When rhombohedral B2PdPt6Sr3 in No. 166 is calculated with DFT-r2SCAN, the volume of the unit cell (hexagonal axes) is 628.6 Å³, the number of formula units Z is 3 and the volume per atom is 17.46 Å³. When rhombohedral CCo5Fe3 in No. 160 is calculated with DFT-r2SCAN, the volume of the unit cell (hexagonal axes) is 288.4 Å³ and the number of formula units Z is 3. We ran PET-OMat-S (machine-learned potential) on rhombohedral Fe3Li4NiO8 in No. 166 and found that its volume of the unit cell (hexagonal axes) is 442.6 Å³ and its number of atoms in the cell is 48. When orthorhombic CuMg2Zr in No. 63 is calculated with SevenNet-l3i5 (machine-learned potential), the volume of the unit cell is 307.8 Å³ and the number of formula units Z is 4. When rhombohedral AsCs5LiSb in No. 160 is calculated with DFT-r2SCAN, the volume of the unit cell (hexagonal axes) is 1056 Å³, the number of atoms in the cell is 24 and the volume per atom is 44.01 Å³. When trigonal HgIInTe in No. 156 is calculated with r²SCAN+D3(BJ), the volume of the unit cell is 147.1 Å³ and the number of atoms in the cell is 4. When orthorhombic Al3As2GaN2 in No. 38 is calculated with DFT-PBEsol, the volume of the unit cell is 252.4 Å³ and the number of formula units Z is 2. When Ta2O5 in C2/m is calculated with rVV10 (remark: doubtful), the volume of the unit cell (Z = 2) is 199.7 Å³ and the volume per atom is 14.26 Å³. When K2InCl3 in Immm is calculated with DFT (LDA), the volume of the unit cell (12 atoms) is 344.7 Å³ and the volume per atom is 28.73 Å³. We ran HSE06+D3(BJ) on trigonal HfMoS3Te in No. 156 and found that its volume of the unit cell is 118.1 Å³, its number of atoms in the cell is 6 and its volume per atom is 19.68 Å³. We ran DFT-r2SCAN on Y2Mn2B2C in C2/m and found that its volume of the unit cell (Z = 2) is 193.8 Å³. We ran r²SCAN+rVV10 on orthorhombic AuCsSe3Ti in No. 63 and found that its volume of the unit cell (Z = 4) is 627.8 Å³.